Simulation summary

DFT (r2SCAN) run on LaMg3Cu8 (R3m) finished: E_form = -0.12 eV atom⁻¹
DFT (r2SCAN) run on YSc3Hf2N6 (C2/m, monoclinic) finished: E_form = -2.08 eV atom⁻¹